Computed values

According to PET-MAD-S 1.6 (machine-learned potential), Pb2ZnSSe2 (P3m1) has a cell volume of 376.1 Å³ and a number of atoms in the cell of 12. According to LDA, hexagonal chromium monoboride (P63/mmc) has a unit cell volume (Z = 2) of 34.92 Å³. At the r2SCAN level, orthorhombic Nb2B3 (Cmcm) shows a unit-cell volume of 201.6 Å³ and a number of atoms in the cell of 20. At the r2SCAN level, orthorhombic K2RuOF4 (Pbam) shows a cell volume V (Z = 2) of 244.0 Å³. According to r2SCAN, monoclinic Ta6Ir5Pt2Sn4Sb3 (C2) has a unit cell volume of 832.0 Å³ and a number of formula units Z of 2. At the HSE06 level, Ga2Sc3N5 (C2/m) shows a unit-cell volume of 211.3 Å³ and a number of formula units Z of 2. At the r2SCAN level, hexagonal Cr4ZrN5 (P63/mmc) shows a volume of the unit cell (20 atoms) of 190.6 Å³. According to PBE, Ba2SnS4 (Ama2) has a unit-cell volume (Z = 4) of 874.2 Å³. At the GFN1-xTB (tight binding) level, cubic Ga2PAs (F-43m) shows a conventional cell volume (64 atoms) of 1483 Å³. At the PBEsol level, rhombohedral LiAuH2 (R-3m) shows a cell volume V (hexagonal axes) of 120.4 Å³, a number of atoms in the cell of 12 and a volume per atom of 10.04 Å³. At the r2SCAN+rVV10 level, monoclinic KNa2TlCl4 (P2/m) shows a volume of the conventional unit cell (Z = 1) of 209.0 Å³. At the r2SCAN level, ZrPtSn (F-43m) shows a unit cell volume of 265.3 Å³ and a number of formula units Z of 4. According to PET-OMat-S (machine-learned potential), monoclinic GeSiO4 (P21) has a volume of the unit cell (12 atoms) of 185.4 Å³. At the HSE06 level, rhombohedral BaPbScNbO6 (R3) (remark: doubtful) shows a cell volume (hexagonal axes) of 412.6 Å³ and a number of atoms in the cell of 30. At the MACE-MPA-0 (machine-learned potential) level, tetragonal LuSi2TaO8 (I-4m2) shows a conventional cell volume (24 atoms) of 265.8 Å³ and a volume per atom of 11.07 Å³. At the CAM-B3LYP level, cubic Ba3GeO (Pm-3m) shows a unit cell volume of 159.1 Å³ and a number of atoms in the cell of 5. At the GFN1-xTB (tight binding) level, monoclinic GeSi2N4 (P21/m) shows a cell volume (14 atoms) of 165.7 Å³. At the r2SCAN+rVV10 level, tetragonal Ba2AsF (P4/nmm) shows a volume of the unit cell of 234.7 Å³ and a number of formula units Z of 2. At the r2SCAN+rVV10 level, AgGaI4 (I-4) shows a volume of the unit cell of 459.7 Å³ and a number of atoms in the cell of 12. According to r2SCAN+D3(BJ)-ATM, monoclinic Au3Pd7 (C2/m) has a unit cell volume of 310.7 Å³ and a number of atoms in the cell of 20. According to r2SCAN, FeCo2Ni (I-4m2) has a volume of the conventional unit cell of 87.44 Å³, a number of formula units Z of 2 and a volume per atom of 10.93 Å³. According to rVV10, triclinic antimony selenide (P-1) has a volume of the conventional unit cell of 631.9 Å³, a number of atoms in the cell of 20 and a volume per atom of 31.59 Å³. According to r2SCAN+D3(BJ), orthorhombic TaMoSn2S8 (Pmm2) has a volume of the unit cell of 253.7 Å³, a number of atoms in the cell of 12 and a volume per atom of 21.14 Å³. According to PET-OMat-S (machine-learned potential), tetragonal YLuBi2 (P4/mmm) has a volume of the conventional unit cell (Z = 1) of 124.6 Å³ and a volume per atom of 31.16 Å³. According to PBEsol, orthorhombic Au3SnBi2 (Fmmm) has a unit-cell volume (Z = 4) of 579.4 Å³ and a volume per atom of 24.14 Å³. According to PET-OMat-S (machine-learned potential), hexagonal MoWN2 (P-6m2) has a volume of the conventional unit cell of 41.09 Å³ and a number of atoms in the cell of 4. At the r2SCAN level, Ag4AlIn3Se8 (C2) shows a cell volume V (32 atoms) of 868.8 Å³ and a volume per atom of 27.15 Å³. At the r2SCAN level, rhombohedral Pt2PdNi4 (R3m) shows a unit-cell volume (hexagonal axes) of 272.9 Å³ and a number of atoms in the cell of 21. According to HSE06, rhombohedral Ti3Mo2 (R-3m) has a volume of the conventional unit cell (hexagonal axes, 15 atoms) of 242.6 Å³. According to r2SCAN, orthorhombic ScMgB4 (Pmmm) has a volume of the conventional unit cell of 58.68 Å³ and a number of formula units Z of 1. According to HSE12, tetragonal TaPt8 (I4/mmm) has a cell volume of 274.1 Å³ and a number of atoms in the cell of 18. At the PBEsol level, trigonal GeSi3C4 (P3m1) shows a conventional cell volume (8 atoms) of 86.41 Å³ and a volume per atom of 10.80 Å³.